[r2SCAN meta-GGA] Y3Ga5O12 garnet: total magnetic moment per atom = 0.00 Bohr magnetons per atom
[r2SCAN meta-GGA] Cs3Ta3O6(BO3)2 (space group P31m): total magnetic moment per atom = 0.00 Bohr magnetons per atom
[r²SCAN+rVV10] tetragonal NpOI (space group No. 129): total magnetic moment per atom = 0.00 Bohr magnetons per atom
[HSE06 hybrid DFT] cubic double perovskite Sr2AlNbO6: total magnetic moment per atom = 0.00 Bohr magnetons per atom